DFT results

At the PET-MAD level, orthorhombic LaCoGe (010) (space group Pnma) shows a transition-state energy E$_{TS}$ for dissociative adsorption of NH$_{3}$ (ML force field for both relaxation and energies) of -0.30 eV, a MLIP molecular adsorption energy of NH$_{3}$ (MLIP-relaxed structures) of -1.00 eV and an E$_{ads}$(dissociated NH$_{3}$, adjacent fragments, MLIP//MLIP) of -1.29 eV.